Simulation summary

PBE gives Pb4Pt (space group P4/nbm, #125) a unit cell volume of 284.8 Å³ and a number of atoms in the cell of 10.